## wurtzite CdTe, nitrogen atom occupying a tellurium lattice site
r2SCAN+rVV10 with HSE06 band edges results
trap level Et − Ev (0/-): 0.07 eV
trap depth Ec − Et (0/-): 1.54 eV
observed: CdTe (F-43m): defect level above the valence band 57 meV (for N, acceptor, Te site, hole concentration 2.75e17 cm-3, C-V and photoluminescence), defect level above the valence band 56 meV, or 0.056 eV (for N, acceptor, photoluminescence)

## K₂GeSe₃ (P1̄), selenium on the germanium site
hybrid DFT (HSE06) results
remark: further charges may be stable
trap level Et − Ev (2+/0): 0.31 eV
trap depth Ec − Et (2+/0): 2.36 eV
trap level Et − Ev (0/-): 1.88 eV
trap depth Ec − Et (0/-): 0.79 eV
trap level Et − Ev (-/2-): 2.08 eV
trap depth Ec − Et (-/2-): 0.59 eV

## α-Bi₂O₃ (P2₁/c), bismuth self-interstitial
hybrid DFT (HSE06) results
trap level Et − Ev (3+/2+): 1.97 eV
trap depth Ec − Et (3+/2+): 1.40 eV
trap level Et − Ev (2+/+): 2.01 eV
trap depth Ec − Et (2+/+): 1.36 eV
trap level Et − Ev (+/-): 2.31 eV
trap depth Ec − Et (+/-): 1.06 eV

## AgCuInGaTe₄ (I4̄), nitrogen atom occupying a tellurium lattice site
r2SCAN+rVV10 with HSE06 band edges results
trap level Et − Ev (0/-): 0.03 eV
trap depth Ec − Et (0/-): 1.08 eV